First-principles data

Calculations on germanium(II) telluride in Pnma, #62 with r2SCAN yield an energy of formation of -0.01 eV/atom. In experiments on GeTe (R3m), the formation enthalpy is -32.64 kJ/mol, or -0.16912 eV/atom (298 K).
With HSE06, we obtain for Ge7S5Se2 in R-3m (remark: doubtful: it includes the strain energy of another functional's geometry) an energy of formation of -0.11 eV/atom.
With HSE06, we obtain for Mg3Al2Si3O12 in Ia-3d an energy of formation of -2.96 eV/atom. Experiment gives it a formation enthalpy of -1484.9 kcal/mol (298 K).
Calculations on Br6 Tl2 V1 in C2/m, #12 with r2SCAN+U+rVV10 yield an energy of formation of -0.91 eV/atom.
With r2SCAN, we obtain for Cu1 O6 Sb1 Sc2 in R3, #146 an energy of formation of -2.48 eV/atom.
With r2SCAN, we obtain for As1 Au1 Mn1 O1 in P4/nmm, #129 an energy of formation of -0.70 eV/atom.
With r2SCAN, we obtain for Co1 Ta1 Ti1 W1 in F-43m, #216 an energy of formation of -0.09 eV/atom.
With r2SCAN+rVV10, we obtain for Bi1 S3 Sc1 in P2$_1$/m, #11 an energy of formation of -1.28 eV/atom.